First-principles data

When TiGeO4 in Cmmm (bands: hse06, direction: fastest, kelvin: 300, field: 100, length: 50, height: 0.05) is calculated with ensemble Monte Carlo (on r2SCAN's valleys corrected by HSE06, with an input set by hand) (remark: with an input chosen by hand, still rising where the simulation ends), the maximum electron drift velocity is 1.749 10⁷ cm/s.
When AgCuZnSiTe4 in I-4, no. 82 (bands: hse06, direction: fastest, kelvin: 300, field: 20, length: 50, mass: 0.129, alpha: 3.13) is calculated with ensemble Monte Carlo (on r2SCAN's valleys corrected by HSE06, with an input set by hand) (remark: with an input chosen by hand), the maximum electron drift velocity is 0.76 10⁷ cm/s, the field required for 90% of maximum electron velocity is 8.4 kV/cm, the threshold field Eth for peak electron velocity is 13 kV/cm and the drop in electron drift velocity from its peak to its value at twice the peak field is 22 %.
When AgZn2GaS4 in I-4, no. 82 (bands: hse06, direction: fastest, kelvin: 300, field: 20, length: 50) is calculated with ensemble Monte Carlo (on r2SCAN's valleys corrected by HSE06), the maximum electron drift velocity is 1.82 10⁷ cm/s, the field required for 90% of maximum electron velocity is 47 kV/cm, the threshold field Eth for peak electron velocity is 63 kV/cm, the drop in electron drift velocity from its peak to its value at twice the peak field is 27 %, the electron drift velocity at 20 kV/cm is 0.875 10⁷ cm/s and the average energy per electron in an electric field of 20 kV/cm is 0.051 eV.
We ran ensemble Monte Carlo (on r2SCAN's valleys corrected by HSE06) on CaAu2O4 in I41/a, no. 88 (remark: still rising where the simulation ends) and found that its maximum electron drift velocity is 0.59 10⁷ cm/s.